Calculated properties

formula & space group & theory & result \\
\hline
cubic Au3Bi4Pr3 & #220 & r2SCAN+rVV10 & occupation n_6p per Bi atom 3.6; VBM-referenced center of mass of the occupied Bi 6p partial DOS -2.40 eV \\
cubic GaIrPdSc & #216 & r²SCAN & occupation n_4s per Ga atom 1.2; mean energy of the filled gallium 4s states measured from the Fermi level -7.42 eV; occupation n_4p per Ga atom 2.4; mean energy of the filled gallium 4p states measured from the Fermi level -3.88 eV \\
orthorhombic La5PtTe2 & #55 & r2SCAN+rVV10 & occupation n_5d per La atom 2.3; mean energy of the filled lanthanum 5d states measured from the Fermi level -1.99 eV; occupation n_4f per La atom 0.2; mean energy of the filled lanthanum 4f states measured from the Fermi level -1.90 eV; occupation n_5d per Pt atom 8.7; mean energy of the filled platinum 5d states measured from the Fermi level -3.90 eV \\
Tl2AgNbS4 & Fddd & r2SCAN+rVV10 & occupation n_3p per S atom 4.5; VBM-referenced center of mass of the occupied S 3p partial DOS -2.15 eV \\
hexagonal ordered PbI1.5Br0.5 & #186 & r2SCAN+rVV10 & occupation n_6s per Pb atom 2.0; VBM-referenced center of mass of the occupied Pb 6s partial DOS -6.81 eV; occupation n_6p per Pb atom 1.5; occupation n_5p per I atom 5.3; VBM-referenced center of mass of the occupied I 5p partial DOS -1.45 eV; occupation n_4p per Br atom 5.4 \\
monoclinic K3Pu2Te6Zr & #12 & r2SCAN+rVV10 & occupation n_3p per K atom 6.0; VBM-referenced center of mass of the occupied K 3p partial DOS -14.85 eV; occupation n_6d per Pu atom 2.0; occupation n_5f per Pu atom 5.5; VBM-referenced center of mass of the occupied Pu 5f partial DOS -0.92 eV; occupation n_4d per Zr atom 2.7 \\
hexagonal AuGaNp & #194 & r²SCAN & occupation n_4s per Ga atom 1.2; mean energy of the filled gallium 4s states measured from the Fermi level -6.53 eV; occupation n_4p per Ga atom 2.3; mean energy of the filled gallium 4p states measured from the Fermi level -2.48 eV \\
MnSc2SnO6 & R3 & r2SCAN+U & occupation n_5p per Sn atom 0.9; VBM-referenced center of mass of the occupied Sn 5p partial DOS -4.86 eV; occupation n_2p per O atom 5.1; VBM-referenced center of mass of the occupied O 2p partial DOS -3.23 eV \\
triclinic C13H14CuN4O2S & #2 & r2SCAN+rVV10 & occupation n_2p per N atom 3.4; VBM-referenced center of mass of the occupied N 2p partial DOS -5.38 eV; occupation n_1s per H atom 0.6; VBM-referenced center of mass of the occupied H 1s partial DOS -6.05 eV; occupation n_3p per S atom 4.5; VBM-referenced center of mass of the occupied S 3p partial DOS -2.40 eV \\
tetragonal In3MgPd4Sr2 & #115 & r²SCAN & occupation n_4d per Pd atom 9.5; mean energy of the filled palladium 4d states measured from the Fermi level -3.04 eV; occupation n_5s per In atom 1.4; mean energy of the filled indium 5s states measured from the Fermi level -5.73 eV; occupation n_5p per In atom 2.4; mean energy of the filled indium 5p states measured from the Fermi level -2.39 eV \\
rhombohedral HgI2Sn & #160 & r2SCAN+rVV10 & occupation n_5d per Hg atom 10; VBM-referenced center of mass of the occupied Hg 5d partial DOS -4.99 eV; occupation n_5s per Sn atom 2.0; VBM-referenced center of mass of the occupied Sn 5s partial DOS -5.95 eV; occupation n_5p per Sn atom 1.7; occupation n_5p per I atom 5.2 \\
orthorhombic Co2La5Te2 & #63 & r2SCAN+rVV10 & occupation n_5s per Te atom 1.6; mean energy of the filled tellurium 5s states measured from the Fermi level -11.96 eV; occupation n_5p per Te atom 4.4; mean energy of the filled tellurium 5p states measured from the Fermi level -3.74 eV \\
orthorhombic Ge2Ni2Y3 & #71 & r²SCAN & occupation n_4p per Ge atom 3.3; mean energy of the filled germanium 4p states measured from the Fermi level -2.43 eV \\
monoclinic Bi4O11V2 & #8 & r²SCAN & occupation n_6s per Bi atom 1.7; VBM-referenced center of mass of the occupied Bi 6s partial DOS -8.00 eV; occupation n_6p per Bi atom 1.3; VBM-referenced center of mass of the occupied Bi 6p partial DOS -3.45 eV; occupation n_3d per V atom 3.0; VBM-referenced center of mass of the occupied V 3d partial DOS -3.60 eV \\
orthorhombic AgCl5Rb2Sr & #36 & r2SCAN+rVV10 & occupation n_4p per Rb atom 6.0; VBM-referenced center of mass of the occupied Rb 4p partial DOS -9.39 eV; occupation n_4d per Ag atom 9.9; VBM-referenced center of mass of the occupied Ag 4d partial DOS -1.69 eV; occupation n_3p per Cl atom 5.8; VBM-referenced center of mass of the occupied Cl 3p partial DOS -2.23 eV \\
monoclinic CuO8Pb2Pu & #12 & r2SCAN+U & occupation n_6s per Pb atom 1.0; VBM-referenced center of mass of the occupied Pb 6s partial DOS -7.47 eV; occupation n_6p per Pb atom 0.8; VBM-referenced center of mass of the occupied Pb 6p partial DOS -3.88 eV; occupation n_3d per Cu atom 9.2; VBM-referenced center of mass of the occupied Cu 3d partial DOS -3.56 eV \\
AgAuSnSe4 & Imma & r2SCAN+rVV10 & occupation n_4d per Ag atom 9.8; mean energy of the filled silver 4d states measured from the Fermi level -4.16 eV; occupation n_5d per Au atom 9.3; mean energy of the filled gold 5d states measured from the Fermi level -4.91 eV; occupation n_5s per Sn atom 1.3; mean energy of the filled tin 5s states measured from the Fermi level -8.29 eV \\
perovskite NiO3Tm & #62 & r2SCAN+U & occupation n_5d per Tm atom 1.2; mean energy of the filled thulium 5d states measured from the Fermi level -3.72 eV; occupation n_3d per Ni atom 8.1; mean energy of the filled nickel 3d states measured from the Fermi level -3.78 eV; occupation n_2p per O atom 5.0; mean energy of the filled oxygen 2p states measured from the Fermi level -3.12 eV \\
tetragonal Au2GaPd6 & #136 & r²SCAN & occupation n_4p per Ga atom 2.0; mean energy of the filled gallium 4p states measured from the Fermi level -4.04 eV \\
C8H4N16O2 & P21/c & r2SCAN+rVV10 & occupation n_2p per N atom 3.2; VBM-referenced center of mass of the occupied N 2p partial DOS -4.81 eV \\
Ba3Mn2O8 & R-3m & r2SCAN+U & occupation n_5p per Ba atom 5.9; VBM-referenced center of mass of the occupied Ba 5p partial DOS -11.23 eV; occupation n_3d per Mn atom 4.8; VBM-referenced center of mass of the occupied Mn 3d partial DOS -4.28 eV; occupation n_2p per O atom 5.0; VBM-referenced center of mass of the occupied O 2p partial DOS -2.87 eV \\
tetragonal CuGe2RhY & #119 & r²SCAN & occupation n_4d per Y atom 2.1; mean energy of the filled yttrium 4d states measured from the Fermi level -2.62 eV; occupation n_4d per Rh atom 8.5; mean energy of the filled rhodium 4d states measured from the Fermi level -2.72 eV; occupation n_3d per Cu atom 9.7; mean energy of the filled copper 3d states measured from the Fermi level -3.50 eV \\
tetragonal Cl2CsK2ORb & #107 & r2SCAN+rVV10 & occupation n_2p per O atom 5.4; VBM-referenced center of mass of the occupied O 2p partial DOS -0.47 eV; occupation n_3p per Cl atom 5.8; VBM-referenced center of mass of the occupied Cl 3p partial DOS -4.16 eV \\
Rb2Pu3Se6 & C2/m & r2SCAN+rVV10 & occupation n_4p per Rb atom 6.0; mean energy of the filled rubidium 4p states measured from the Fermi level -11.30 eV; occupation n_6d per Pu atom 2.1; occupation n_5f per Pu atom 5.2; mean energy of the filled plutonium 5f states measured from the Fermi level -1.22 eV; occupation n_4p per Se atom 4.6 \\
EuAgTiO4 & Pbcm & r²SCAN & occupation n_4d per Ag atom 9.9; mean energy of the filled silver 4d states measured from the Fermi level -2.17 eV; occupation n_5d per Eu atom 1.2; mean energy of the filled europium 5d states measured from the Fermi level -2.99 eV; occupation n_4f per Eu atom 6.2; mean energy of the filled europium 4f states measured from the Fermi level -1.29 eV \\
rhombohedral NbSSe3Tl3 & #160 & r2SCAN+rVV10 & occupation n_3p per S atom 4.5; VBM-referenced center of mass of the occupied S 3p partial DOS -2.09 eV \\
tetragonal Ga4MnPt3Sr2 & #115 & r²SCAN & occupation n_4p per Ga atom 2.4; mean energy of the filled gallium 4p states measured from the Fermi level -2.96 eV \\
triclinic C18H17BrOTi & #2 & r2SCAN+rVV10 & occupation n_3d per Ti atom 2.5; VBM-referenced center of mass of the occupied Ti 3d partial DOS -1.25 eV; occupation n_1s per H atom 0.7; VBM-referenced center of mass of the occupied H 1s partial DOS -6.03 eV; occupation n_2p per C atom 2.8; VBM-referenced center of mass of the occupied C 2p partial DOS -4.77 eV \\
Ta2NbWB4 & Amm2 & r²SCAN & occupation n_5d per Ta atom 3.9; mean energy of the filled tantalum 5d states measured from the Fermi level -3.75 eV; occupation n_4d per Nb atom 4.2; mean energy of the filled niobium 4d states measured from the Fermi level -3.50 eV; occupation n_5d per W atom 4.9; mean energy of the filled tungsten 5d states measured from the Fermi level -3.84 eV \\
SrBiO(AsO4) & P-1 & r²SCAN & occupation n_4p per As atom 1.2; VBM-referenced center of mass of the occupied As 4p partial DOS -4.78 eV; occupation n_2p per O atom 5.0; VBM-referenced center of mass of the occupied O 2p partial DOS -2.38 eV \\
cubic ordered Cd0.25Zn0.75Se & #215 & r²SCAN & occupation n_4d per Cd atom 10; VBM-referenced center of mass of the occupied Cd 4d partial DOS -7.91 eV; occupation n_3d per Zn atom 10; VBM-referenced center of mass of the occupied Zn 3d partial DOS -6.36 eV; occupation n_4p per Se atom 5.2; VBM-referenced center of mass of the occupied Se 4p partial DOS -2.33 eV \\
orthorhombic C2Cl3Gd4 & #62 & r²SCAN & occupation n_3p per Cl atom 5.4; mean energy of the filled chlorine 3p states measured from the Fermi level -6.04 eV \\